r²SCAN with HSE06 band edges predicts that a Ni contact to SiGe(110) has an n-type Schottky barrier height of 0.64 eV and a p-type Schottky barrier height of 0.40 eV.